DFT results

Formula & Functional & Remark & Result \\
\hline
InGaP$_{2}$(100) [P$\bar{4}$m2] [zincblende (110)] grown on BaTiO$_{3}$(110) [P4mm] & r²SCAN+rVV10 & - & work of separation W$_{sep}$ 1.20 J/m²; shortest distance across the interface 1.97 Å; interface dipole 2.02 eV \\
NbGe$_{2}$(10$\bar{1}$1) [P6$_{2}$22] grown on V$_{2}$B$_{3}$(111) [Cmcm] & r²SCAN+rVV10 & - & work of separation W$_{sep}$ 2.83 J/m²; shortest distance across the interface 2.22 Å; contact potential difference Φ(NbGe$_{2}$) − Φ(V$_{2}$B$_{3}$) -0.32 eV \\
P63/m Ba4Ta2O9(10-10) on C2/m Al2O3(100) & r²SCAN+rVV10 & - & work of separation W$_{sep}$ 0.50 J/m²; shortest distance across the interface 1.93 Å; interface dipole -2.33 eV \\
TiO$_{2}$(101) [I4$_{1}$/amd] grown on K$_{2}$HgO$_{2}$(110) [I4/mmm] & r²SCAN+rVV10 & - & work of separation W$_{sep}$ 1.04 J/m²; shortest distance across the interface 2.13 Å; interface dipole 3.04 eV \\
Na(100) [Im$\bar{3}$m] grown on Ru$_{2}$Si(001) [Pnma], lattice match 2 & r²SCAN+rVV10 & - & work of separation W$_{sep}$ 1.52 J/m²; shortest distance across the interface 2.85 Å; contact potential difference Φ(Na) − Φ(Ru$_{2}$Si) -2.08 eV \\
NdS(100) [Fm$\bar{3}$m] grown on LaYO$_{3}$(100) [Pnma] & r²SCAN+rVV10 & this method failed a lab check: work of separation & work of separation W$_{sep}$ 0.976 J/m² \\
BeTe(110) [F$\bar{4}$3m] grown on La$_{2}$TiO$_{5}$(001) [Pnma] & r²SCAN+rVV10 & - & work of separation W$_{sep}$ 1.62 J/m²; shortest distance across the interface 1.50 Å; interface dipole 2.50 eV \\
P63/mmc Ti(0001) on Pmn21 Cu2MgSiSe4(010) & r²SCAN+rVV10 & this method failed a lab check: work of separation & work of separation W$_{sep}$ 2.65 J/m² \\
LaCd(111) [Pm$\bar{3}$m] grown on PtCoO$_{2}$(0001) [R$\bar{3}$m] & r²SCAN+rVV10 & - & work of separation W$_{sep}$ 4.79 J/m²; shortest distance across the interface 2.69 Å; contact potential difference Φ(LaCd) − Φ(PtCoO$_{2}$) -2.73 eV \\
Au(100) [Fm$\bar{3}$m] grown on Bi$_{4}$Ge$_{3}$O$_{12}$(110) [I$\bar{4}$3d] & r²SCAN+rVV10 & this method failed a lab check: work of separation & work of separation W$_{sep}$ 0.921 J/m² \\
Ir(111)/tugarinovite-structured MoO$_{2}$(100) & r²SCAN+rVV10 & this method failed its lab check & work of separation W$_{sep}$ 1.88 J/m²; work of adhesion (limited to the metal's work of cohesion) 1.88 J/m²; Young contact angle θ$_{Y}$ 111 degrees \\
Fm-3m Ca(100) on Fm-3m TiC(100) & r²SCAN+rVV10 & - & work of separation W$_{sep}$ 1.53 J/m²; shortest distance across the interface 2.50 Å; contact potential difference Φ(Ca) − Φ(TiC) -1.80 eV \\
Be(0001) on TiSi2(111) (C54 structure) & r²SCAN+rVV10 & this method failed its lab check & work of separation W$_{sep}$ 1.94 J/m²; work of adhesion (limited to the metal's work of cohesion) 1.94 J/m²; Young contact angle θ$_{Y}$ 92 degrees \\
Pmn21 AgCu2PS4(110) on Fm-3m Mg2Si(111) & r²SCAN+rVV10 & - & work of separation W$_{sep}$ 0.769 J/m²; shortest distance across the interface 2.33 Å; interface dipole 0.795 eV \\
Ni$_{3}$S$_{2}$(01$\bar{1}$2) [R32] grown on RbLaO$_{2}$(10$\bar{1}$4) [R$\bar{3}$m] & r²SCAN+rVV10 & this method failed a lab check: work of separation & work of separation W$_{sep}$ 1.08 J/m² \\
GaPO$_{4}$(0001) [P3$_{1}$21] grown on Ga$_{2}$O$_{3}$(0001) [R$\bar{3}$c] & r²SCAN+rVV10 & - & work of separation W$_{sep}$ 2.35 J/m²; shortest distance across the interface 1.81 Å; interface dipole 2.19 eV \\